Computed values

* MgPb<sub>3</sub>Se<sub>4</sub> (Pm-3m, #221): DFT-r2SCAN (remark: doubtful: the cell and its end members may not have kept one structure) energy of mixing from PbSe and MgSe in the Fm-3m structure 95.55 meV/atom